{"formula": "Ca₃AgIn₃Sn₂", "sg": "#189", "xc": "r2SCAN meta-GGA", "λ at the reflectance dip [nm]": 440, "dip reflectance [%]": 53}
{"formula": "MgV₆Ge₆", "sg": "#191", "xc": "r2SCAN meta-GGA", "λ at the reflectance dip [nm]": 410, "dip reflectance [%]": 41}
{"formula": "LaMgAuGa", "sg": "#216", "xc": "r2SCAN meta-GGA", "λ at the reflectance dip [nm]": 440, "dip reflectance [%]": 49}
{"formula": "Fe2TaIn", "sg": "Fm-3m", "xc": "r2SCAN meta-GGA", "λ at the reflectance dip [nm]": 510, "dip reflectance [%]": 43}
{"formula": "CoSnGe", "sg": "#216", "xc": "r2SCAN meta-GGA", "λ at the reflectance dip [nm]": 410, "dip reflectance [%]": 34}
{"formula": "Sr2CuNiN2", "sg": "Pmmm", "xc": "r2SCAN meta-GGA", "λ at the reflectance dip [nm]": 420, "dip reflectance [%]": 24}
{"formula": "BaIrCu₂", "sg": "#160", "xc": "r2SCAN meta-GGA", "λ at the reflectance dip [nm]": 610, "dip reflectance [%]": 47}
{"formula": "Ba₂Pt₄AuAs₃", "sg": "#115", "xc": "r2SCAN meta-GGA", "λ at the reflectance dip [nm]": 700, "dip reflectance [%]": 44}
{"formula": "Y₂Pd₃CuAl₄", "sg": "#115", "xc": "r2SCAN meta-GGA", "λ at the reflectance dip [nm]": 400, "dip reflectance [%]": 25}
{"formula": "La₃RhIn₃Si₂", "sg": "#189", "xc": "r2SCAN meta-GGA", "λ at the reflectance dip [nm]": 540, "dip reflectance [%]": 49}
{"formula": "Pd₄Zn₂GaSn", "sg": "#123", "xc": "r2SCAN meta-GGA", "λ at the reflectance dip [nm]": 520, "dip reflectance [%]": 32}
{"formula": "KNaAsSe₃", "sg": "#63", "xc": "r2SCAN+rVV10", "λ at the reflectance dip [nm]": 600, "dip reflectance [%]": 16}
{"formula": "FeCo₇", "sg": "#65", "xc": "r2SCAN meta-GGA", "λ at the reflectance dip [nm]": 420, "dip reflectance [%]": 54}
{"formula": "Ti3GaH", "sg": "Pm-3m", "xc": "r2SCAN meta-GGA", "λ at the reflectance dip [nm]": 440, "dip reflectance [%]": 46}
{"formula": "PtZn₂Al₆", "sg": "#71", "xc": "r2SCAN meta-GGA", "λ at the reflectance dip [nm]": 680, "dip reflectance [%]": 35}
{"formula": "Nb₂ZnIn", "sg": "#139", "xc": "r2SCAN meta-GGA", "λ at the reflectance dip [nm]": 480, "dip reflectance [%]": 48}
{"formula": "LaNi₃Ga₄", "sg": "#123", "xc": "r2SCAN meta-GGA", "λ at the reflectance dip [nm]": 420, "dip reflectance [%]": 45}
{"formula": "CuS2", "sg": "Pnnm", "xc": "r2SCAN meta-GGA", "λ at the reflectance dip [nm]": 550, "dip reflectance [%]": 7}
{"formula": "MgHf₂Cu₆", "sg": "#191", "xc": "r2SCAN meta-GGA", "λ at the reflectance dip [nm]": 410, "dip reflectance [%]": 47}
{"formula": "Sr₂PtAg₃Sn₄", "sg": "#115", "xc": "r2SCAN meta-GGA", "λ at the reflectance dip [nm]": 520, "dip reflectance [%]": 38}
{"formula": "Ba₃Cu₂P₄", "sg": "#12", "xc": "r2SCAN meta-GGA", "λ at the reflectance dip [nm]": 630, "dip reflectance [%]": 33}
{"formula": "Zr₂Ir₅Al", "sg": "#55", "xc": "r2SCAN meta-GGA", "λ at the reflectance dip [nm]": 650, "dip reflectance [%]": 50}
{"formula": "Ba₃Ir₂O₇", "sg": "#139", "xc": "r2SCAN meta-GGA", "λ at the reflectance dip [nm]": 400, "dip reflectance [%]": 13}
{"formula": "MgHfZn17", "sg": "R3m", "xc": "r2SCAN meta-GGA", "λ at the reflectance dip [nm]": 660, "dip reflectance [%]": 63}